Simulation summary

When holes in Ba4Sn3O10 [I4/mmm] is calculated with r2SCAN + spin-orbit coupling, the Seebeck coefficient S at room temperature and doping concentration 1e+18 cm⁻³ is 781 μV K⁻¹, the Seebeck coefficient S at room temperature and doping concentration 1e+19 cm⁻³ is 583 μV K⁻¹, the Seebeck coefficient S at room temperature and doping concentration 1e+20 cm⁻³ is 384 μV K⁻¹ and the Seebeck coefficient S at room temperature and doping concentration 1e+21 cm⁻³ is 180 μV K⁻¹.
We ran r2SCAN + spin-orbit coupling on conduction-band electrons in sulphohalite (Na₆(SO₄)₂ClF) and found that its Seebeck coefficient S at room temperature and doping concentration 1e+18 cm⁻³ is -417 μV K⁻¹, its Seebeck coefficient S at room temperature and doping concentration 1e+19 cm⁻³ is -225 μV K⁻¹ and its Seebeck coefficient S at room temperature and doping concentration 1e+20 cm⁻³ is -75 μV K⁻¹.
We ran HSE06 + spin-orbit coupling on hole transport in monoclinic BaSb₃ [C2/m, monoclinic] and found that its Seebeck coefficient S at room temperature and doping concentration 1e+18 cm⁻³ is 6 μV K⁻¹, its Seebeck coefficient S at room temperature and doping concentration 1e+19 cm⁻³ is 6 μV K⁻¹, its Seebeck coefficient S at room temperature and doping concentration 1e+20 cm⁻³ is 7 μV K⁻¹ and its Seebeck coefficient S at room temperature and doping concentration 1e+21 cm⁻³ is 7 μV K⁻¹.
We ran r2SCAN + spin-orbit coupling on conduction-band electrons in tetragonal KAg₂PS₄ [I-42m, tetragonal] and found that its Seebeck coefficient S at room temperature and doping concentration 1e+18 cm⁻³ is -323 μV K⁻¹, its Seebeck coefficient S at room temperature and doping concentration 1e+19 cm⁻³ is -144 μV K⁻¹ and its Seebeck coefficient S at room temperature and doping concentration 1e+20 cm⁻³ is -39 μV K⁻¹.
We ran r2SCAN + spin-orbit coupling on hole transport in triclinic Nb₂Se₉ [P-1, triclinic] (remark: The undoped crystal's own electrons and holes change the coefficient by 10 μV/K or more up to 10¹⁸ per cm³ at 600 K and up to 10¹⁹ at 900 K, and the second set's often at heavier doping and lower temperature too. Those values, of which some even have their sign reversed, hang on the gap, and on giving electrons and holes the same relaxation time. r2SCAN usually makes a gap too narrow. HSE06 gives these bands a gap of 1.48 eV) and found that its Seebeck coefficient S at room temperature and doping concentration 1e+18 cm⁻³ is 675 μV K⁻¹, its Seebeck coefficient S at room temperature and doping concentration 1e+19 cm⁻³ is 477 μV K⁻¹, its Seebeck coefficient S at room temperature and doping concentration 1e+20 cm⁻³ is 282 μV K⁻¹ and its Seebeck coefficient S at room temperature and doping concentration 1e+21 cm⁻³ is 106 μV K⁻¹.
When hole transport in tetragonal Rb₄OBr₂ [I4/mmm, tetragonal] is calculated with HSE06 + spin-orbit coupling, the Seebeck coefficient S at room temperature and doping concentration 1e+18 cm⁻³ is 694 μV K⁻¹, the Seebeck coefficient S at room temperature and doping concentration 1e+19 cm⁻³ is 496 μV K⁻¹, the Seebeck coefficient S at room temperature and doping concentration 1e+20 cm⁻³ is 298 μV K⁻¹ and the Seebeck coefficient S at room temperature and doping concentration 1e+21 cm⁻³ is 113 μV K⁻¹.
We ran r2SCAN + spin-orbit coupling on hole transport in orthorhombic ZrGeTe₃Se [Cmc2₁, orthorhombic] (remark: The undoped crystal's own electrons and holes change the coefficient by 10 μV/K or more up to 10¹⁸ per cm³ at 600 K and up to 10¹⁹ at 900 K, and the second set's often at heavier doping and lower temperature too. Those values hang on the gap, and on giving electrons and holes the same relaxation time. r2SCAN usually makes a gap too narrow. HSE06 gives these bands a gap of 0.84 eV) and found that its Seebeck coefficient S at room temperature and doping concentration 1e+18 cm⁻³ is 417 μV K⁻¹, its Seebeck coefficient S at room temperature and doping concentration 1e+19 cm⁻³ is 227 μV K⁻¹, its Seebeck coefficient S at room temperature and doping concentration 1e+20 cm⁻³ is 89 μV K⁻¹ and its Seebeck coefficient S at room temperature and doping concentration 1e+21 cm⁻³ is 32 μV K⁻¹.
When holes in Zn2SnS4 [I-42m] is calculated with r2SCAN + spin-orbit coupling, the Seebeck coefficient S at room temperature and doping concentration 1e+18 cm⁻³ is 606 μV K⁻¹, the Seebeck coefficient S at room temperature and doping concentration 1e+19 cm⁻³ is 410 μV K⁻¹, the Seebeck coefficient S at room temperature and doping concentration 1e+20 cm⁻³ is 231 μV K⁻¹ and the Seebeck coefficient S at room temperature and doping concentration 1e+21 cm⁻³ is 91 μV K⁻¹.
We ran r2SCAN + spin-orbit coupling on electrons in Ca3MoO6 [P21/c] and found that its Seebeck coefficient S at room temperature and doping concentration 1e+18 cm⁻³ is -577 μV K⁻¹, its Seebeck coefficient S at room temperature and doping concentration 1e+19 cm⁻³ is -382 μV K⁻¹, its Seebeck coefficient S at room temperature and doping concentration 1e+20 cm⁻³ is -210 μV K⁻¹ and its Seebeck coefficient S at room temperature and doping concentration 1e+21 cm⁻³ is -98 μV K⁻¹.
We ran r2SCAN + spin-orbit coupling on hole transport in orthorhombic Ca₃GeO [Pnma, orthorhombic] (remark: The undoped crystal's own electrons and holes change the coefficient by 10 μV/K or more up to 10¹⁸ per cm³ at 600 K and up to 10¹⁹ at 900 K, and the second set's often at heavier doping and lower temperature too. Those values hang on the gap, and on giving electrons and holes the same relaxation time. r2SCAN usually makes a gap too narrow. HSE06 gives these bands a gap of 0.65 eV) and found that its Seebeck coefficient S at room temperature and doping concentration 1e+18 cm⁻³ is 341 μV K⁻¹, its Seebeck coefficient S at room temperature and doping concentration 1e+19 cm⁻³ is 168 μV K⁻¹ and its Seebeck coefficient S at room temperature and doping concentration 1e+20 cm⁻³ is 72 μV K⁻¹.
We ran r2SCAN + spin-orbit coupling on holes in Ba(PF6)F [P-1] and found that its Seebeck coefficient S at room temperature and doping concentration 1e+18 cm⁻³ is 721 μV K⁻¹, its Seebeck coefficient S at room temperature and doping concentration 1e+19 cm⁻³ is 522 μV K⁻¹, its Seebeck coefficient S at room temperature and doping concentration 1e+20 cm⁻³ is 322 μV K⁻¹ and its Seebeck coefficient S at room temperature and doping concentration 1e+21 cm⁻³ is 109 μV K⁻¹.
When conduction-band electrons in rhombohedral Bi₂MgTe₄ [R-3m, rhombohedral] is calculated with HSE06 + spin-orbit coupling, the Seebeck coefficient S at room temperature and doping concentration 1e+18 cm⁻³ is -230 μV K⁻¹, the Seebeck coefficient S at room temperature and doping concentration 1e+19 cm⁻³ is -96 μV K⁻¹ and the Seebeck coefficient S at room temperature and doping concentration 1e+20 cm⁻³ is -35 μV K⁻¹.